First-principles data

With r²SCAN, we obtain for La2Rh4Sn3Sb (P-4m2) a unit cell volume of 218.5 Å³ and a number of atoms in the cell of 10.

With rev-vdW-DF2, we obtain for AsSbTe3 (R3m) a unit cell volume (hexagonal axes) of 456.0 Å³ and a number of atoms in the cell of 15.

With revPBE+D3(BJ), we obtain for O4Pb3Zn (P4mm) a unit cell volume (Z = 1) of 144.3 Å³ and a volume per atom of 18.04 Å³.

With PET-MAD-S 1.6 (machine-learned potential), we obtain for C2PtRb2 (P-3m1) a unit-cell volume (Z = 1) of 129.0 Å³ and a volume per atom of 25.80 Å³.

Calculations on Cl8Cu2NaPa (P-1) with r²SCAN+rVV10 yield a unit cell volume (12 atoms) of 303.6 Å³ and a volume per atom of 25.30 Å³.

Calculations on C11H12Cl3NO3 (P-1) with r²SCAN+rVV10 yield a volume of the conventional unit cell of 660.6 Å³, a number of atoms in the cell of 60 and a volume per atom of 11.01 Å³.

Calculations on Al4As3N (P-43m) with optB86b-vdW yield a unit cell volume (8 atoms) of 153.7 Å³.

Calculations on zinc-blende ZnSe (F-43m) with r²SCAN yield a unit cell volume of 181.9 Å³, a number of atoms in the cell of 8 and a volume per atom of 22.74 Å³.

With GGA-PBEsol, we obtain for eta-N2Ti3 (R-3m) a unit cell volume (hexagonal axes, Z = 3) of 164.0 Å³ and a volume per atom of 10.93 Å³.

Calculations on PtHgCd2 (P4/mmm) with r²SCAN yield a cell volume V of 78.40 Å³ and a number of formula units Z of 1.

Calculations on Ca2IrPt3 (R-3m) with AM05 yield a unit cell volume (hexagonal axes) of 324.0 Å³, a number of formula units Z of 3 and a volume per atom of 18.00 Å³.

Calculations on hexagonal Li3Sb (P63/mmc) with GAM yield a unit cell volume of 168.0 Å³, a number of atoms in the cell of 8 and a volume per atom of 21.00 Å³.

Calculations on CuO (P42/mmc) with AM05+U yield a conventional cell volume (4 atoms) of 41.51 Å³.

Calculations on delafossite CuInO2 with PBE+U yield a volume of the unit cell (hexagonal axes, Z = 3) of 174.6 Å³.

With HSE06+D3, we obtain for InAlS3 (C2/m) a cell volume V (Z = 4) of 472.8 Å³ and a volume per atom of 23.64 Å³.

Calculations on Mn23O50V2 (R-3) with r²SCAN+U+rVV10 yield a volume of the unit cell (hexagonal axes) of 2756 Å³ and a number of formula units Z of 3.